| compound | space group | functional | result |
|---|---|---|---|
| Al5N2PAs2 | R3m | PET-MAD-S 1.6 (machine-learned potential) | conventional cell volume (hexagonal axes) 506.6 Å³; number of atoms in the cell 30 |
| Si9C | #160 | SevenNet-l3i5 (machine-learned potential) | unit cell volume (hexagonal axes) 553.6 Å³; number of formula units Z 3; volume per atom 18.45 Å³ |
| Ba3O2Se | #164 | MACE-MPA-0 (machine-learned potential) | unit-cell volume (6 atoms) 157.8 Å³ |
| WIr2Si2 | P-3m1 | PBEsol | unit cell volume (Z = 1) 73.37 Å³; volume per atom 14.67 Å³ |
| Sc2MgO | #160 | LDA | cell volume (hexagonal axes) 197.3 Å³; number of formula units Z 3 |
| Cr2MnO6 | #136 | r2SCAN | unit cell volume (Z = 2) 168.3 Å³ |
| Co3Ce3As4 | #220 | PBE | volume of the unit cell (Z = 4) 738.8 Å³ |
| PbLi2Sn | Fm-3m | PBE | unit cell volume 346.3 Å³; number of atoms in the cell 16 |
| CuIF6 | R-3 | PET-MAD-S 1.6 (machine-learned potential) | unit cell volume (hexagonal axes) 412.3 Å³; number of formula units Z 3 |
| In7As4Sb3 | #160 | PET-OMat-S+D3(BJ) (machine-learned potential) | unit cell volume (hexagonal axes, 42 atoms) 1315 Å³; volume per atom 31.30 Å³ |
| C4H3N3 | #7 | rVV10 | cell volume 207.9 Å³; number of formula units Z 2 |
| wurtzite AgBr | P63mc | PBE | unit cell volume 126.0 Å³; number of atoms in the cell 4 |
| ZnPtO2 | #166 | r2SCAN | cell volume (hexagonal axes) 137.0 Å³; number of atoms in the cell 12 |
| GaAuLaSr | #216 | PBEsol | unit-cell volume 421.5 Å³; number of formula units Z 4 |
| In2Sn3Bi2 | Pnnm | r2SCAN+rVV10 | conventional cell volume 400.0 Å³; number of atoms in the cell 14 |
| Gd3MgO | #166 | PBEsol | unit cell volume (hexagonal axes, 15 atoms) 335.1 Å³ |
| monoclinic caustic soda | - | r2SCAN | unit-cell volume (6 atoms) 62.83 Å³; volume per atom 10.47 Å³ |
| IrHf2Si2 | #127 | r2SCAN | unit-cell volume (10 atoms) 161.5 Å³; volume per atom 16.15 Å³ |
| Ni2SbAs | #187 | r2SCAN | volume of the unit cell 62.60 Å³; number of formula units Z 1; volume per atom 15.65 Å³ |
| CuOs3TaHf5 | #129 | r2SCAN | volume of the unit cell (20 atoms) 349.8 Å³; volume per atom 17.49 Å³ |
| LuInOSe2 | P4/nmm | r2SCAN | volume of the conventional unit cell 206.5 Å³; number of atoms in the cell 10 |
| SnNa2Se2 | #13 | r2SCAN | volume of the conventional unit cell (Z = 2) 275.8 Å³ |
| In2AuAgS4 | #82 | r2SCAN | cell volume 390.1 Å³; number of formula units Z 2; volume per atom 24.38 Å³ |
| NbAsP | C2/m | PBEsol | volume of the conventional unit cell 201.2 Å³; number of formula units Z 4 |